Simulation summary

According to r2SCAN+rVV10, a film of SnSe₂(0001) on Te(101̄0) has a separation work of 0.23 J m-2, a shortest interatomic distance across the interface of 3.39 Å and an interfacial dipole of 0.54 eV.